Computed values

[r²SCAN] Nb2TiHfC4 (Cmmm, No. 65): cell volume V = 180.2 Å³, number of formula units Z = 2